{"formula": "tetragonal Zn₂SiS₄", "sg": "I4̄2m, No. 121", "xc": "r²SCAN", "remark": "signs depend on the cell's orientation", "41 component of the linear electro-optic tensor r [pm/V]": -2.56, "63 component of the linear electro-optic tensor r [pm/V]": -2.31}
{"formula": "monoclinic La₂RhGa(101̄) surface", "sg": "P2₁/m, No. 11", "case": "outermost layer 2 La, subsurface Rh", "xc": "r²SCAN", "mean in-plane tensile surface stress [N/m]": 1.3}
{"formula": "tetragonal In₄Ga₄Sn", "sg": "I4/mmm, No. 139", "xc": "r²SCAN", "ΔE_f [eV/atom]": 0.12}
{"formula": "triclinic AgPdO(PO₄)", "sg": "P1̄, No. 2", "xc": "r2SCAN shifted to the HSE06 gap", "calculated absorption threshold measured from the band-gap energy [eV]": 0.04, "direct-transition absorption onset at α = 10 × 10⁴ cm⁻¹ [eV]": 0.73, "direct absorption coefficient at 589 nm [per μm]": 44, "maximum theoretical PV efficiency for a 0.5-micrometer-thick absorber (direct absorption only) [%]": 20.8}
{"formula": "monoclinic C₂H₆O₂N₄", "sg": "P2₁/c, No. 14", "xc": "r2SCAN+rVV10", "average Bader charge of C [e]": 1.55, "average Bader charge of H [e]": 0.46, "average Bader charge of O [e]": -1.26, "average Bader charge of N [e]": -0.84}
{"formula": "orthorhombic SrB₂O₄", "sg": "Pbcn, No. 60", "xc": "r2SCAN+rVV10", "ε_s": 6.2}
{"formula": "ordered zinc-blende Si₀.₅Ge₀.₅", "case": "Ni interstitial migration, q = 0", "xc": "RPA+ on HSE06's orbitals", "migration energy for three-dimensional diffusion [eV]": 0.32}
{"formula": "catamarcaite Cu₆GeWS₈(101̄0) surface", "case": "outermost layer a half layer of Cu₄S₄, subsurface CuWS₂, from the bulk band edges", "xc": "HSE", "surface ionization energy [eV]": 5.36}
{"formula": "tetragonal Mg₅Au₄Sn", "sg": "P4/mmm, No. 123", "xc": "r²SCAN", "EFG V_zz (Sn) [×10²¹ V/m²]": -6.02, "quadrupole asymmetry parameter for tin": 0.00}
{"formula": "cubic NiS₂", "experimental value": "bulk modulus = 109 GPa (vaesite, linear P-V fit to 4 GPa, static compression)", "xc": "revPBE", "bulk modulus B_0 [GPa]": 84}
{"formula": "trigonal W₂C", "sg": "P3̄1m, No. 162", "case": "dilute Ti incorporated on the W sublattice", "xc": "r²SCAN", "remark": "with a chemical potential of 0.0 eV for the replaced atom", "heat of solution ΔH_sol from the pure element [eV]": -2.00}
{"formula": "tetragonal HoFe₂Si₂", "sg": "I4/mmm, No. 139", "xc": "r²SCAN", "hyperbolic window width ΔE [eV]": 0.00, "chroma C*": 7, "CIELAB lightness": 73, "a* (CIE 1976 L*a*b*)": -1, "colour coordinate b*": 7, "smallest principal plasma frequency ħω_p [eV]": 3.52}
{"formula": "Mn4P6N12S", "sg": "I-43m", "case": "at 300 K", "xc": "r²SCAN", "median speed of heat-carrying phonons [km/s]": 3.7}
{"formula": "chalcopyrite CuGaSe₂", "case": "F incorporated on the Se sublattice, in the growth that favours it most", "xc": "r2SCAN with HSE06 band edges", "defect formation enthalpy with the Fermi energy at midgap [eV]": 1.63}
{"formula": "film of trirutile MgSb₂O₆(001) on trigonal SiO₂(101̄1), fit 3", "xc": "r2SCAN+rVV10 with HSE06 band edges", "VBO (MgSb₂O₆ − SiO₂) [eV]": 0.971, "CBO (MgSb₂O₆ − SiO₂) [eV]": -3.62}
{"formula": "orthorhombic Ga₃AlNAs₃", "sg": "Amm2, No. 38", "xc": "GFN1-xTB (tight binding)", "lowest zone-center optical phonon frequency (negative if imaginary) [cm-1]": 33.98}
{"formula": "triclinic ordered Ga₀.₅Al₁.₅O₃", "sg": "P1̄, No. 2", "xc": "Boltzmann equation in r2SCAN", "coherence fraction κ_C/(κ_P + κ_C) at 300 K from r2SCAN BTE calculations [%]": 2.60, "ratio of κ_L in the most conductive direction to that in the least conductive at 300 K (Boltzmann transport, r²SCAN)": 1.27, "lattice thermal conductivity along the least conductive direction at 300 K (BTE, r2SCAN) [W/mK]": 19.24, "mean ratio of phonon line width to phonon frequency at 300 K (DFT-BTE, r2SCAN) [%]": 0.82, "r2SCAN BTE lattice thermal conductivity at 300 K, averaged over x, y and z [W/mK]": 22.27, "direction-averaged κ_L (r2SCAN, 300 K, 20 nm grains) [W/mK]": 6.7}
{"formula": "K3CuZn2F9", "sg": "C2/m", "xc": "r2SCAN shifted to the HSE06 gap", "long-wavelength refractive index": 1.47, "clamped-ion dielectric permittivity ε(∞)": 2.17, "optical constant n at 589 nm": 1.48, "static electronic birefringence": 0.024, "birefringence (λ = 589 nm)": 0.026, "Abbe no.": 72}
{"formula": "hexagonal La2O3", "sg": "P-3m1", "case": "N on O's site next to Si on La's site", "xc": "HSE", "remark": "the host may rearrange around N_O(+2)", "binding energy of the complex ((N_{O}–Si_{La})⁺³ formed from N_{O}⁺² + Si_{La}⁺¹, energy released on pairing) [eV]": 0.60}
{"formula": "triclinic Ti(IO₃)₄", "sg": "P1̄, No. 2", "case": "electrons as charge carriers", "xc": "r2SCAN + spin-orbit coupling", "maximum power factor per unit relaxation time (PF/τ) for Seebeck magnitudes ≥ 100 μV/K at 300 K [×10¹⁰ W/(m K² s)]": 4.7}
{"formula": "Y6AsTe2Se3", "sg": "C2/m", "xc": "r2SCAN+rVV10", "total DOS at the Fermi energy calculated with SOC [per eV per atom]": 0.38}
{"formula": "orthorhombic N₂O", "sg": "Pnma, No. 62", "case": "at 8 GPa", "xc": "HSE06+D3", "maximum first-shell bond length around oxygen [Å]": 1.183, "relative volume change [%]": -31.24}
{"formula": "BaPd2Zn", "sg": "R-3m", "xc": "r²SCAN", "elastic tensor component C11 [GPa]": 106, "elastic tensor component C12 [GPa]": 38.3, "elastic tensor component C13 [GPa]": 27.2, "elastic tensor component C33 [GPa]": 88.6, "elastic tensor component C44 [GPa]": 13.2, "elastic tensor component C14 [GPa]": 0.9}
{"formula": "TlTiSnCl6", "sg": "C2/c", "xc": "r2SCAN+U+rVV10", "n(Tl 6s) per atom summed over filled states": 2.0, "occupied Tl 6s band centre relative to the VBM [eV]": -4.13, "n(Tl 6p) per atom summed over filled states": 0.7, "n(Ti 3d) per atom summed over filled states": 2.4, "occupied Ti 3d band centre relative to the VBM [eV]": -2.61, "n(Sn 5s) per atom summed over filled states": 1.9}